Task: estimate the r²SCAN+rVV10 result for C₁₂H₈Cl₂N₂Pb [C2/c] (remark: without LO-TO splitting).
Answer: highest zone-center phonon 3166 cm⁻¹

Task: estimate the r²SCAN result for Ca₃Ge₂P₄ (101̄) [P2₁/c] (terminated by Ge over GeP).
Answer: tensile surface stress averaged over directions 0.6 N/m